Calculated properties

amorphous O0.4545Hf0.1818Si0.1818N0.1818, electrons trapped by the film itself, average over sites
functional: HSE06 hybrid DFT
remark: this method missed its lab check in oxides; a learned potential made the glass; only 2 of 6 sites gave a value
ε_vert(-1→-2) − E_VBM: 4.89 eV
E_CBM − ε_vert(-1→-2): -0.67 eV